Calculations on SrPdAuSi2 (space group I-4m2) with vdW-DF2 yield a unit cell volume (10 atoms) of 212.8 Å³ and a volume per atom of 21.28 Å³. Calculations on CaAs2O6 (space group P-31m) with r²SCAN yield a unit cell volume (Z = 1) of 103.4 Å³. Calculations on Ag₂GaTlO₄ (silver gallium thallium oxide) (space group No. 164) with PET-MAD-S 1.6 (machine-learned potential) yield a cell volume (8 atoms) of 111.5 Å³. Calculations on MgSc₂S₄ (magnesium scandium sulfide) (space group No. 74) with HSE06 yield a unit cell volume (Z = 4) of 564.5 Å³. With MACE-MPA-0 (machine-learned potential), we obtain for CoMgZn₃O₅ (cobalt magnesium zinc oxide) (space group No. 44) a conventional cell volume of 201.9 Å³, a number of formula units Z of 2 and a volume per atom of 10.09 Å³. Calculations on In5As3Sb2 (space group Imm2) with PBEsol yield a cell volume V of 612.7 Å³ and a number of formula units Z of 2. Calculations on Y2CN2O2 (space group P63/mmc) with r²SCAN yield a volume of the unit cell (Z = 2) of 194.9 Å³ and a volume per atom of 13.92 Å³. With PBEsol, we obtain for Ba₂ZrSnO₆ (barium zirconium tin oxide) (space group No. 123) a volume of the conventional unit cell (Z = 1) of 143.1 Å³. With r²SCAN, we obtain for WMn2B2 (space group Amm2) a unit cell volume of 101.5 Å³ and a number of atoms in the cell of 10. Calculations on Co2Mo5N8 (space group P2/c) with r²SCAN yield a unit cell volume of 304.5 Å³ and a number of atoms in the cell of 30. Calculations on the Ti-Mn-Rh compound Ti₂MnRh₃ (space group No. 123) with r²SCAN yield a conventional cell volume (6 atoms) of 87.42 Å³. Calculations on the Ag-Au-Cu compound Ag₂AuCu (space group No. 123) with r2SCAN+D3(BJ) yield a unit cell volume of 62.14 Å³, a number of atoms in the cell of 4 and a volume per atom of 15.53 Å³. With Stillinger-Weber (force field), we obtain for sphalerite-type CdTe a volume of the conventional unit cell (Z = 4) of 275.4 Å³ and a volume per atom of 34.43 Å³. Calculations on Nb₂Ta₂CN (space group No. 156) with HSE06 yield a volume of the unit cell (Z = 1) of 81.46 Å³. Calculations on spinel Y2CdS4 (space group Fd-3m) with PET-OMat-S (machine-learned potential) yield a unit-cell volume (56 atoms) of 1441 Å³ and a volume per atom of 25.73 Å³. With HSE06, we obtain for CsLiI₂ (cesium lithium iodide) (space group No. 129) a cell volume V of 339.3 Å³ and a number of atoms in the cell of 8. With MS-B86bl, we obtain for the Y-Ni compound YNi (space group No. 221) a volume of the unit cell (Z = 1) of 38.58 Å³. With rVV10, we obtain for C₄N₅Te₃ (space group No. 2) a unit cell volume of 394.8 Å³ and a number of atoms in the cell of 24. Calculations on CdGePAs (space group No. 7) with PET-OMAD-S (machine-learned potential) yield a unit cell volume of 375.7 Å³ and a number of formula units Z of 4. Calculations on ZnAl2Se4 (space group Cmcm) with r²SCAN yield a volume of the conventional unit cell (28 atoms) of 560.3 Å³ and a volume per atom of 20.01 Å³. With BEEF-vdW, we obtain for Zr₃Ti₃Te₄ (zirconium titanium telluride) (space group No. 38) a volume of the unit cell of 495.3 Å³ and a number of formula units Z of 2. Calculations on HfSbTe₄ (space group No. 5) with r2SCAN+D3(BJ) yield a unit-cell volume (Z = 8) of 1541 Å³. Calculations on Y2ZrO5 (space group I-4m2) with r²SCAN yield a volume of the unit cell of 219.7 Å³ and a number of atoms in the cell of 16. With PBEsol, we obtain for SnSiGe₂ (space group No. 6) a cell volume V of 198.9 Å³ and a number of formula units Z of 2.